{"compound": "MgInMoF6", "space_group": "P-31c", "method": "r2SCAN+U", "energy above hull (E_hull) [meV atom⁻¹]": 72, "volumetric mass density [g/cm3]": 3.81}
{"compound": "Sr2ZnAs2", "space_group": "Ibam", "method": "r2SCAN+rVV10", "energy above hull (E_hull) [meV atom⁻¹]": 0.0, "atomisation energy per atom [eV per atom]": 3.50, "volumetric mass density [g/cm3]": 4.88}
{"compound": "C10H9ClN4S", "space_group": "P-1", "method": "r2SCAN+rVV10", "energy above hull (E_hull) [meV atom⁻¹]": 306, "atomisation energy per atom [eV per atom]": 4.84, "volumetric mass density [g/cm3]": 1.54}
{"compound": "CuZnGe2O6", "space_group": "C2/c", "method": "r2SCAN+U", "energy above hull (E_hull) [meV atom⁻¹]": 47, "volumetric mass density [g/cm3]": 5.43}
{"compound": "AgIn4AlTe8", "space_group": "P-42m", "method": "r2SCAN+rVV10", "energy above hull (E_hull) [meV atom⁻¹]": 8, "atomisation energy per atom [eV per atom]": 3.09, "volumetric mass density [g/cm3]": 5.58, "spin-orbit-corrected formation energy per atom [eV per atom]": -0.407}
{"compound": "SrV2O6 (strontium metavanadate)", "space_group": "Pnma", "method": "DFT (r2SCAN)", "energy above hull (E_hull) [meV atom⁻¹]": 0.0, "atomisation energy per atom [eV per atom]": 5.95, "volumetric mass density [g/cm3]": 4.22}
{"compound": "Cm2O2(CO3)", "space_group": "Cmcm", "method": "DFT (r2SCAN)", "energy above hull (E_hull) [meV atom⁻¹]": 0.0, "atomisation energy per atom [eV per atom]": 6.54, "volumetric mass density [g/cm3]": 9.11, "total magnetic moment [μB per formula unit]": 0.00, "spin-orbit-corrected formation energy per atom [eV per atom]": -2.842}
{"compound": "monoclinic double perovskite Sr2NiTeO6", "method": "r2SCAN+U", "energy above hull (E_hull) [meV atom⁻¹]": 0.0, "volumetric mass density [g/cm3]": 6.12, "spin-orbit-corrected formation energy per atom [eV per atom]": -2.220, "measured": "density = 6.15 g/cm³ (monoclinic distorted perovskite, X-ray density, X-ray diffraction)"}
{"compound": "PdGaF5", "space_group": "Immm", "method": "DFT (r2SCAN)", "energy above hull (E_hull) [meV atom⁻¹]": 54, "atomisation energy per atom [eV per atom]": 3.83, "volumetric mass density [g/cm3]": 4.78}
{"compound": "C16H8Fe3N2O8S2", "space_group": "P-1", "method": "r2SCAN+rVV10", "energy above hull (E_hull) [meV atom⁻¹]": 297, "atomisation energy per atom [eV per atom]": 5.39, "volumetric mass density [g/cm3]": 2.00}
{"compound": "Ag(HF2)F3", "space_group": "P-1", "method": "r2SCAN+rVV10", "energy above hull (E_hull) [meV atom⁻¹]": 43, "atomisation energy per atom [eV per atom]": 2.54, "volumetric mass density [g/cm3]": 4.06}
{"compound": "GaVO3", "space_group": "Pnma", "method": "r2SCAN+U", "energy above hull (E_hull) [meV atom⁻¹]": 109, "volumetric mass density [g/cm3]": 5.63}
{"compound": "BiInWO6", "space_group": "P-31c", "method": "DFT (r2SCAN)", "energy above hull (E_hull) [meV atom⁻¹]": 86, "atomisation energy per atom [eV per atom]": 5.17, "volumetric mass density [g/cm3]": 8.16, "spin-orbit-corrected formation energy per atom [eV per atom]": -1.800}
{"compound": "Rb6Au5Cl", "space_group": "C2/m", "method": "DFT (r2SCAN)", "energy above hull (E_hull) [meV atom⁻¹]": 69, "atomisation energy per atom [eV per atom]": 2.48, "volumetric mass density [g/cm3]": 5.17, "spin-orbit-corrected formation energy per atom [eV per atom]": -0.518}
{"compound": "Na3Ho3SnS8", "space_group": "R-3m", "method": "DFT (r2SCAN)", "remark": "4f levels left out", "energy above hull (E_hull) [meV atom⁻¹]": 20, "volumetric mass density [g/cm3]": 4.42, "spin-orbit-corrected formation energy per atom [eV per atom]": -1.794}
{"compound": "Tl2U3O8(IO3)4", "space_group": "P-1", "method": "DFT (r2SCAN)", "energy above hull (E_hull) [meV atom⁻¹]": 0.0, "atomisation energy per atom [eV per atom]": 4.46, "volumetric mass density [g/cm3]": 6.49, "spin-orbit-corrected formation energy per atom [eV per atom]": -1.613}
{"compound": "C30H24Mo4N6Ni2O14", "space_group": "P-1", "method": "r2SCAN+rVV10", "energy above hull (E_hull) [meV atom⁻¹]": 188, "atomisation energy per atom [eV per atom]": 5.35, "volumetric mass density [g/cm3]": 2.39}
{"compound": "ZnFeSi2O6", "space_group": "C2/c", "method": "r2SCAN+U", "energy above hull (E_hull) [meV atom⁻¹]": 13, "volumetric mass density [g/cm3]": 4.01}
{"compound": "RbAgSe3", "space_group": "C2/c", "method": "r2SCAN+rVV10", "energy above hull (E_hull) [meV atom⁻¹]": 37, "atomisation energy per atom [eV per atom]": 2.92, "volumetric mass density [g/cm3]": 4.90}
{"compound": "KFeTiS3", "space_group": "Cmcm", "method": "DFT (r2SCAN)", "energy above hull (E_hull) [meV atom⁻¹]": 3, "atomisation energy per atom [eV per atom]": 4.49, "volumetric mass density [g/cm3]": 3.23}
{"compound": "Na3Y3HfSe8", "space_group": "R-3m", "method": "r2SCAN+rVV10", "energy above hull (E_hull) [meV atom⁻¹]": 14, "atomisation energy per atom [eV per atom]": 4.87, "volumetric mass density [g/cm3]": 4.85, "spin-orbit-corrected formation energy per atom [eV per atom]": -1.889}
{"compound": "C18H14N4O6Zn", "space_group": "P-1", "method": "r2SCAN+rVV10", "energy above hull (E_hull) [meV atom⁻¹]": 294, "atomisation energy per atom [eV per atom]": 5.10, "volumetric mass density [g/cm3]": 1.87}
{"compound": "Li2BaAsP", "space_group": "I4mm", "method": "DFT (r2SCAN)", "energy above hull (E_hull) [meV atom⁻¹]": 8, "atomisation energy per atom [eV per atom]": 3.29, "volumetric mass density [g/cm3]": 4.06}
{"compound": "CaTcF6", "space_group": "P312", "method": "DFT (r2SCAN)", "energy above hull (E_hull) [meV atom⁻¹]": 6, "atomisation energy per atom [eV per atom]": 4.85, "volumetric mass density [g/cm3]": 3.55}